DFT results

K<sub>3</sub>NbSe<sub>4</sub> (#217) was studied in r²SCAN+rVV10, where its density equals 3.49 g/cm³ and its cohesive energy equals 3.83 eV/atom. Rb<sub>2</sub>FeO<sub>4</sub> (#62) was studied in r²SCAN+U, where its density equals 3.78 g/cm³. Within r²SCAN+U, Na<sub>3</sub>CuFe<sub>2</sub>O<sub>6</sub> (#12) is found to have a density of 4.52 g/cm³ and an energy above competing phases of 18 meV/atom. RbTl<sub>3</sub>Br<sub>4</sub> (#221) (non-spin-polarized) was studied in r²SCAN+rVV10, where its density equals 5.74 g/cm³ and its cohesive energy equals 2.91 eV/atom. Within r²SCAN, SrPt<sub>2</sub>Al<sub>2</sub> (#139) is found to have a density of 8.71 g/cm³, an energy above competing phases of 130 meV/atom, a cohesive energy of 5.01 eV/atom and a states at Fermi level of 0.53 per eV per atom. Measurements on BaNb2O6 (orthorhombic) find a density of 5.44 g/cm³ (298 K). BaNb<sub>2</sub>O<sub>6</sub> (#55) was studied in r²SCAN, where its density equals 5.56 g/cm³ and its cohesive energy equals 6.67 eV/atom. Ca<sub>3</sub>Mg (#221) was studied in GGA-PBE, where its density equals 1.65 g/cm³, its energy above competing phases equals 35 meV/atom, its cohesive energy equals 1.82 eV/atom and its states at Fermi level equals 1.32 per eV per atom. Within r²SCAN+rVV10, CsAgF3 (Pm-3m) is found to have a density of 5.84 g/cm³, an energy above competing phases of -35 meV/atom, a cohesive energy of 3.44 eV/atom and a states at Fermi level of 0.29 per eV per atom.